* Zn$_{3}$Pt$_{2}$PdZr$_{3}$ (space group P$\bar{6}$2m): r2SCAN permittivity at 633 nm (ε1) 2.8, permittivity at 633 nm (ε2) 26